With r2SCAN meta-GGA, we obtain for orthorhombic Sc6Zn5In in Immm, #71 a total spin moment of 0.00 μB per formula unit. With r²SCAN+rVV10, we obtain for triclinic La6PtBr10 in P-1, #2 a total spin moment of 0.00 μB per formula unit. With DFT (PBEsol), we obtain for Ti2V10W3Ag5 in P4/mmm a total spin moment of 0.00 μB per formula unit. Calculations on orthorhombic Ba2Mg3O5 in Pmmn, #59 with r2SCAN meta-GGA yield a total spin moment of 0.00 μB per formula unit. Calculations on NaRuHgAs in P4/nmm with DFT (PBEsol) yield a total spin moment of 0.00 μB per formula unit. With r²SCAN+rVV10, we obtain for monoclinic UHf2Se6 in C2/m, #12 a total spin moment of 2.00 μB per formula unit. With HSEsol, we obtain for rhombohedral Dy15AsO24 in R3, #146 (remark: 4f moments left out) a total spin moment of 0.00 μB per formula unit. With v2-sregTM, we obtain for monoclinic Rh4Co in C2/m, #12 (remark: another spin order may be lower) a total spin moment of 2.02 μB per formula unit. With r²SCAN+U, we obtain for AlWO4 in P-1 a total spin moment of 0.00 μB per formula unit. With r²SCAN+rVV10, we obtain for VSe5 in C2/m a total spin moment of 0.00 μB per formula unit. With r²SCAN+D4, we obtain for monoclinic BiCl3 in P21/m, #11 a total spin moment of 0.00 μB per formula unit. With r²SCANh, we obtain for L10 MnPt (remark: in its own antiferromagnetic order) a total spin moment of 0.00 μB per formula unit. Calculations on triclinic CoV2O6 with r²SCAN+U (remark: the magnetic order is undecided) yield a total spin moment of 3.00 μB per formula unit. Calculations on ZrSnTe in P4/nmm with r2SCAN meta-GGA yield a total spin moment of 0.00 μB per formula unit. With HSE06 hybrid DFT, we obtain for NaLa2Ga3GeAs4O2 in P3m1 a total spin moment of 0.00 μB per formula unit. Calculations on monoclinic BaCa3(O2)4 in P2/c, #13 with r2SCAN meta-GGA yield a total spin moment of 0.00 μB per formula unit. With HSEsol, we obtain for tetragonal Mg11Cd4SnTe16 in I-42m, #121 a total spin moment of 0.00 μB per formula unit. Calculations on monoclinic Cd3SeS2 in Cc, #9 with r²SCAN+rVV10 yield a total spin moment of 0.00 μB per formula unit. Calculations on tetragonal EuPd2Si2 in I4/mmm, #139 with DFT (PBEsol) (remark: other calculations of this phase find no net moment) yield a total spin moment of 6.78 μB per formula unit. With RPBE, we obtain for tetragonal La2ScTiO6 in P4/mmm, #123 (remark: doubtful; another spin order may be lower) a total spin moment of 0.61 μB per formula unit. With r2SCAN meta-GGA, we obtain for orthorhombic CeCo5P3 in Pnma, #62 a total spin moment of 0.00 μB per formula unit. Calculations on Hg5CrNi2O8 in P4/mmm with r2SCAN meta-GGA (remark: another spin order may be lower) yield a total spin moment of 6.48 μB per formula unit. Calculations on orthorhombic MnV5Co8Ga2 in Amm2, #38 with r2SCAN meta-GGA (remark: another spin order may be lower) yield a total spin moment of 13.99 μB per formula unit. Calculations on tetragonal Pd5Te4 in I4/m, #87 with r²SCAN+rVV10 yield a total spin moment of 0.00 μB per formula unit.